Compound, Symmetry, System, Functional, Result
In2S3, R-3c, "Ni substituting for In, 1 in 12", PBEsol+DMFT, highest long-lived on-site d-electron moment in the paramagnetic (PM) phase 0.777 μ_B; largest instantaneous d-shell moment m_inst 1.289 μ_B
Nb3S, "Pm-3n, #223", -, PBEsol+DMFT, highest long-lived on-site d-electron moment in the paramagnetic (PM) phase 0.045 μ_B; largest instantaneous d-shell moment m_inst 1.714 μ_B; quasi-particle mass in units of the bare band mass 1.082
CrPt2, "I4/mmm, #139", -, PBEsol+DMFT, highest long-lived on-site d-electron moment in the paramagnetic (PM) phase 1.343 μ_B; largest instantaneous d-shell moment m_inst 2.471 μ_B; quasi-particle mass in units of the bare band mass 2.103
MnPtSe4, "C2/m, #12", -, PBEsol+DMFT, highest long-lived on-site d-electron moment in the paramagnetic (PM) phase 3.509 μ_B; largest instantaneous d-shell moment m_inst 3.707 μ_B
MnHg3Se4, "P-43m, #215", "(111) biaxial strain, ε = -0.5%", PBEsol+DMFT, highest long-lived on-site d-electron moment in the paramagnetic (PM) phase 4.483 μ_B; largest instantaneous d-shell moment m_inst 4.529 μ_B
Mn2Co2Al7, "C2/m, #12", "+2% (001) biaxial strain, out-of-plane dimension fixed", PBEsol+DMFT, highest long-lived on-site d-electron moment in the paramagnetic (PM) phase 1.887 μ_B; largest instantaneous d-shell moment m_inst 2.566 μ_B
Mo4SSe2Te5, "P3m1, #156", "Va_Se (q = 0) (site 2 of 2), 36-site supercell", PBEsol+DMFT, highest long-lived on-site d-electron moment in the paramagnetic (PM) phase 0.278 μ_B; largest instantaneous d-shell moment m_inst 1.842 μ_B
D03 triiron silicide, -, "ε = -3.6% along [110], all other strain components zero", PBEsol+DMFT, highest long-lived on-site d-electron moment in the paramagnetic (PM) phase 2.305 μ_B; largest instantaneous d-shell moment m_inst 2.582 μ_B
NiPt5Fe2, "I4/mmm, #139", "(001) biaxial strain, ε = -2.4%", PBEsol+DMFT, highest long-lived on-site d-electron moment in the paramagnetic (PM) phase 2.818 μ_B; largest instantaneous d-shell moment m_inst 2.977 μ_B
Rh2CuAl, "P4/mmm, #123", -, PBEsol+DMFT, highest long-lived on-site d-electron moment in the paramagnetic (PM) phase 0.113 μ_B; largest instantaneous d-shell moment m_inst 1.162 μ_B; quasi-particle mass in units of the bare band mass 1.191
Hf8FeCoZn2, "I4/mmm, #139", -, PBEsol+DMFT, highest long-lived on-site d-electron moment in the paramagnetic (PM) phase 0.551 μ_B; largest instantaneous d-shell moment m_inst 1.722 μ_B; quasi-particle mass in units of the bare band mass 1.516
V3Se2, I4/mmm, -, PBEsol+DMFT, highest long-lived on-site d-electron moment in the paramagnetic (PM) phase 0.232 μ_B; largest instantaneous d-shell moment m_inst 1.899 μ_B; quasi-particle mass in units of the bare band mass 1.293
BaRuSbO6, "P312, #149", -, PBEsol+DMFT, highest long-lived on-site d-electron moment in the paramagnetic (PM) phase 2.415 μ_B; largest instantaneous d-shell moment m_inst 2.723 μ_B
CrPt5, P4/mmm, -1% biaxial strain in the (001) plane, PBEsol+DMFT, highest long-lived on-site d-electron moment in the paramagnetic (PM) phase 0.973 μ_B; largest instantaneous d-shell moment m_inst 2.303 μ_B; quasi-particle mass in units of the bare band mass 1.323
TaW4MoP6, "P3m1, #156", -, PBEsol+DMFT, highest long-lived on-site d-electron moment in the paramagnetic (PM) phase 0.160 μ_B; largest instantaneous d-shell moment m_inst 1.778 μ_B; quasi-particle mass in units of the bare band mass 1.028
Rh7Al, "Fm-3m, #225", -, PBEsol+DMFT, highest long-lived on-site d-electron moment in the paramagnetic (PM) phase 0.109 μ_B; largest instantaneous d-shell moment m_inst 1.342 μ_B; quasi-particle mass in units of the bare band mass 1.196
CrPt4AuP, "P4/mmm, #123", keeping the CrPt4CoP lattice, PBEsol+DMFT, highest long-lived on-site d-electron moment in the paramagnetic (PM) phase 3.950 μ_B; largest instantaneous d-shell moment m_inst 4.096 μ_B
BaEr2NiO5, "Immm, #71", -, PBEsol+DMFT, highest long-lived on-site d-electron moment in the paramagnetic (PM) phase 1.822 μ_B; largest instantaneous d-shell moment m_inst 1.878 μ_B
BaRh2GeAs, "I4mm, #107", "(001) biaxial strain, ε = -1.5%", PBEsol+DMFT, highest long-lived on-site d-electron moment in the paramagnetic (PM) phase 0.000 μ_B; largest instantaneous d-shell moment m_inst 1.190 μ_B; quasi-particle mass in units of the bare band mass 1.049
Ni2PdSe4, "Cmmm, #65", -, PBEsol+DMFT, highest long-lived on-site d-electron moment in the paramagnetic (PM) phase 0.209 μ_B; largest instantaneous d-shell moment m_inst 1.049 μ_B; quasi-particle mass in units of the bare band mass 1.395
ramsdellite titanium(IV) oxide, -, "Pb_Ti, on 1 of 8 sublattice sites", PBEsol+DMFT, highest long-lived on-site d-electron moment in the paramagnetic (PM) phase 0.049 μ_B; largest instantaneous d-shell moment m_inst 1.170 μ_B
PtMoO4, "P2/c, #13", -, PBEsol+DMFT, highest long-lived on-site d-electron moment in the paramagnetic (PM) phase 0.287 μ_B; largest instantaneous d-shell moment m_inst 1.655 μ_B; quasi-particle mass in units of the bare band mass 1.208
HfV2Si6, "C222, #21", -, PBEsol+DMFT, highest long-lived on-site d-electron moment in the paramagnetic (PM) phase 0.132 μ_B; largest instantaneous d-shell moment m_inst 1.837 μ_B; quasi-particle mass in units of the bare band mass 1.156
VBSbO, "P4/nmm, #129", -, PBEsol+DMFT, highest long-lived on-site d-electron moment in the paramagnetic (PM) phase 2.748 μ_B; largest instantaneous d-shell moment m_inst 2.875 μ_B
ScPdP, P-62m, -, PBEsol+DMFT, highest long-lived on-site d-electron moment in the paramagnetic (PM) phase 0.000 μ_B; largest instantaneous d-shell moment m_inst 0.744 μ_B; quasi-particle mass in units of the bare band mass 1.005
BaRhRuSn2, "P4/nmm, #129", -, PBEsol+DMFT, highest long-lived on-site d-electron moment in the paramagnetic (PM) phase 0.119 μ_B; largest instantaneous d-shell moment m_inst 1.431 μ_B; quasi-particle mass in units of the bare band mass 1.135
HfZr3Co4Ni4In4, P-43m, -, PBEsol+DMFT, highest long-lived on-site d-electron moment in the paramagnetic (PM) phase 0.729 μ_B; largest instantaneous d-shell moment m_inst 1.526 μ_B; quasi-particle mass in units of the bare band mass 2.058
Ta2TiSi3C6, P3m1, "neutral Si vacancy (site 1 of 3), 36-atom cell", PBEsol+DMFT, highest long-lived on-site d-electron moment in the paramagnetic (PM) phase 0.088 μ_B; largest instantaneous d-shell moment m_inst 1.470 μ_B
MoIr5, "Cmmm, #65", at 16 GPa, PBEsol+DMFT, highest long-lived on-site d-electron moment in the paramagnetic (PM) phase 0.082 μ_B; largest instantaneous d-shell moment m_inst 1.740 μ_B; quasi-particle mass in units of the bare band mass 1.024
L10 CoNi, P4/mmm, -, PBEsol+DMFT, highest long-lived on-site d-electron moment in the paramagnetic (PM) phase 1.035 μ_B; largest instantaneous d-shell moment m_inst 1.672 μ_B; quasi-particle mass in units of the bare band mass 2.456
TiMnFeGa, "P-43m, #215", -, PBEsol+DMFT, highest long-lived on-site d-electron moment in the paramagnetic (PM) phase 2.374 μ_B; largest instantaneous d-shell moment m_inst 2.921 μ_B
MgMoFe4, F-43m, -, PBEsol+DMFT, highest long-lived on-site d-electron moment in the paramagnetic (PM) phase 1.076 μ_B; largest instantaneous d-shell moment m_inst 2.070 μ_B